Computed values

| Crystal | Space group | Method | Remark | Total magnetic moment [μB/formula unit] |
|---|---|---|---|---|
| rhombohedral MgCoPdO₃ | R3m | r2SCAN+U | - | 0.00 |
| tetragonal Cs₃As₆P | P4₁ | r2SCAN+rVV10 | - | 0.00 |
| tetragonal HoOCl | P4/nmm | r²SCAN | 4f moments left out | 0.00 |
| trigonal Ag₂Mn₃VO₈ | P31c | r²SCAN | another spin order may be lower | 12.00 |
| tetragonal Y₃Ru₂Hg | P4/mmm | r²SCAN | - | 0.00 |
| PbSb2O6-type CaSb2O6 | P-31m | r2SCAN+rVV10 | - | 0.00 |
| trigonal HfV₂S₃Se₃ | P3m1 | r2SCAN+rVV10 | another spin order may be lower | 2.10 |
| monoclinic MgNbC₂O₅ | C2/m | r2SCAN+rVV10 | - | 0.00 |
| monoclinic Sb₄TeSe₅ | C2/m | r2SCAN+rVV10 | - | 0.00 |
| tetragonal Na₂MnGeS₄ | I-4 | PBEsol | - | 0.00 |
| KBiScOsO6 | P21 | HSE06 | - | 0.00 |
| trigonal InMnVBr₆ | P312 | PBEsol | another spin order may be lower | 7.00 |
| orthorhombic LaClF₂ | Cmcm | r²SCAN | - | 0.00 |
| orthorhombic Cs₃GaCrN₄ | Pnna | r²SCAN | - | 0.00 |
| trigonal RbGaPaBr₆ | P-31c | r2SCAN+rVV10 | - | 1.00 |
| příbramite (CuSbSe₂) | - | r2SCAN+rVV10 | - | 0.00 |